hexagonal SrNi$_{2}$Ga$_{3}$ (P6/mmm, hexagonal) was studied in PBEsol, where its unit-cell volume equals 98.66 Å³ and its number of formula units Z equals 1.
Within rev-vdW-DF2, tetragonal CoRuGeSi (P4mm, tetragonal) is found to have a unit-cell volume (4 atoms) of 51.87 Å³ and a volume per atom of 12.97 Å³.
Within r2SCAN, tetragonal Cs$_{2}$SrMnI$_{4}$Br$_{2}$ (I4/mmm, tetragonal) is found to have a unit-cell volume (20 atoms) of 851.9 Å³.
Within PBE, trigonal MgGeN$_{2}$ (P3m1, trigonal) is found to have a unit-cell volume (4 atoms) of 49.24 Å³.
Within r2SCAN+D4, orthorhombic YOCl (Pmmn, orthorhombic) is found to have a unit-cell volume (6 atoms) of 131.6 Å³ and a volume per atom of 21.93 Å³.
Within r2SCAN+rVV10, rhombohedral Zr$_{13}$Se$_{24}$ (R$\bar{3}$, rhombohedral) is found to have a unit-cell volume (hexagonal axes) of 2779 Å³ and a number of formula units Z of 3.
C1b PtMnSb was studied in r2SCAN, where its unit-cell volume (Z = 4) equals 239.8 Å³ and its volume per atom equals 19.98 Å³.
Within r2SCAN+D4, trigonal Ge$_{2}$Te (P$\bar{3}$m1, trigonal) is found to have a unit-cell volume (9 atoms) of 237.2 Å³.
Within r2SCAN, tetragonal SrZrPt$_{2}$ (P4/mmm, tetragonal) is found to have a unit-cell volume (Z = 1) of 87.21 Å³ and a volume per atom of 21.80 Å³.
orthorhombic PtAgHg$_{3}$Cu$_{3}$ (Pmmm, orthorhombic) was studied in PBEsol, where its unit-cell volume (8 atoms) equals 126.5 Å³.
tetragonal K$_{2}$InAlSe$_{4}$ (I$\bar{4}$2m, tetragonal) was studied in r2SCAN+rVV10, where its unit-cell volume equals 428.2 Å³, its number of atoms in the cell equals 16 and its volume per atom equals 26.76 Å³.
Within PET-MAD-S 1.6 (machine-learned potential), hexagonal SrPt$_{3}$Tl$_{2}$ (P6/mmm, hexagonal) is found to have a unit-cell volume (Z = 1) of 130.8 Å³.
Within PBEsol, rhombohedral In$_{4}$AlPSb$_{4}$ (R3m, rhombohedral) is found to have a unit-cell volume (hexagonal axes) of 947.1 Å³ and a number of formula units Z of 3.
orthorhombic ScIn$_{3}$AlN$_{5}$ (Imm2, orthorhombic) was studied in r2SCAN, where its unit-cell volume (20 atoms) equals 284.1 Å³ and its volume per atom equals 14.21 Å³.
Within PBEsol, Chevrel-phase NaMo$_{6}$Se$_{8}$ is found to have a unit-cell volume (hexagonal axes) of 910.4 Å³ and a number of atoms in the cell of 45.
Within r2SCAN+rVV10, monoclinic LiInZrSe$_{3}$ (P2$_{1}$/m, monoclinic) is found to have a unit-cell volume (12 atoms) of 295.6 Å³.
monoclinic TaMoSe$_{4}$ (Pm, monoclinic) was studied in rev-vdW-DF2, where its unit-cell volume (Z = 1) equals 126.1 Å³.
In2Al5Sb7 (I-4m2) was studied in PET-OMat-S+D3(BJ) (machine-learned potential), where its unit-cell volume equals 859.2 Å³ and its number of formula units Z equals 2.
Li7PtO6 (R3) was studied in r2SCAN, where its unit-cell volume (hexagonal axes, Z = 3) equals 375.1 Å³.
Within LDA, TiNbGe2As2 (P4mm) is found to have a unit-cell volume (Z = 1) of 97.32 Å³.
triclinic MgAl$_{2}$B$_{28}$ (P1, triclinic) was studied in r2SCAN, where its unit-cell volume equals 485.5 Å³ and its number of formula units Z equals 2.
Within r2SCAN, CrOs4 (P63/mmc) is found to have a unit-cell volume of 138.8 Å³ and a number of formula units Z of 2.
Within PBE, tetragonal ordered In$_{0.5}$Ga$_{0.5}$P (P$\bar{4}$m2, tetragonal) is found to have a unit-cell volume (8 atoms) of 188.4 Å³.
antiperovskite Ca3SnO (Pm-3m) was studied in TPSS, where its unit-cell volume (5 atoms) equals 113.0 Å³.
Within rev-vdW-DF2, B3N2As (C2/m) is found to have a unit-cell volume of 237.3 Å³ and a number of formula units Z of 4.
Within r2SCAN, tetragonal YHfZn$_{2}$ (P4/mmm, tetragonal) is found to have a unit-cell volume (4 atoms) of 79.56 Å³.
Within PBE, rhombohedral Zr$_{5}$C$_{2}$N$_{3}$ (R$\bar{3}$m, rhombohedral) is found to have a unit-cell volume (hexagonal axes) of 375.9 Å³ and a number of formula units Z of 3.
Within r2SCAN, rhombohedral Ti$_{7}$Cd$_{3}$C$_{4}$ (R$\bar{3}$m, rhombohedral) is found to have a unit-cell volume (hexagonal axes) of 598.1 Å³ and a number of formula units Z of 3.
monoclinic GaNbV$_{2}$O$_{8}$ (Cm, monoclinic) was studied in HSE06, where its unit-cell volume (24 atoms) equals 287.3 Å³.
Within revTPSS, trigonal BaBeAsH (P3m1, trigonal) is found to have a unit-cell volume of 72.92 Å³, a number of formula units Z of 1 and a volume per atom of 18.23 Å³.
Within r2SCAN+U, thortveitite-type Mn$_{2}$V$_{2}$O$_{7}$ is found to have a unit-cell volume (22 atoms) of 279.6 Å³.
Sn4Cd4SeSTe6 (P-1) was studied in PET-MAD-S 1.6 (machine-learned potential), where its unit-cell volume equals 457.7 Å³ and its number of formula units Z equals 1.